DFT results

crystal	space group	functional	remark	result
2H-AgCoO2	P63/mmc	DFT (LDA)	-	volume of the conventional unit cell 83.63 Å³; number of atoms in the cell 8; volume per atom 10.45 Å³
GdAgO2	R-3m	hybrid DFT (HSE06)	-	unit cell volume (hexagonal axes) 208.0 Å³; number of formula units Z 3
GeI2	R-3m	rVV10	-	volume of the conventional unit cell (hexagonal axes, Z = 3) 330.9 Å³
LaY4N5	R-3m	DFT-PBE	-	conventional cell volume (hexagonal axes, 30 atoms) 464.9 Å³
Au2In2Bi	P-3m1	PET-MAD-S 1.6 (machine-learned potential)	-	cell volume V 124.2 Å³; number of atoms in the cell 5
CdAlAsS	R3m	SOGGA11-X	-	conventional cell volume (hexagonal axes, Z = 3) 289.8 Å³
CuGaS2	R-3m	LDA+U	-	volume of the conventional unit cell (hexagonal axes, Z = 3) 221.2 Å³; volume per atom 18.43 Å³
Gd2AgPtAl8Ge4	C2/m	DFT (r2SCAN)	-	unit cell volume (32 atoms) 633.9 Å³; volume per atom 19.81 Å³
FeB-type LaSi	Pnma	PET-OMat-S (machine-learned potential)	-	unit-cell volume (Z = 4) 205.2 Å³
MnNi2Zn	R-3m	DFT-PBEsol	not the ground state	unit cell volume (hexagonal axes, 12 atoms) 138.5 Å³
MgB7	Imma	r2SCAN+rVV10	-	volume of the unit cell (64 atoms) 502.4 Å³
ordered Mg0.25Zn0.75O	Cm	DFT (r2SCAN)	-	cell volume V 189.6 Å³; number of atoms in the cell 16